BaSiTeO6 in P312
functional: r²SCAN
largest electro-optic tensor element r_ij: 1.48 pm/V
maximum electro-optic figure of merit n³r: 8.79 pm/V
largest n³r divided by the dielectric constant along the field: 0.86 pm/V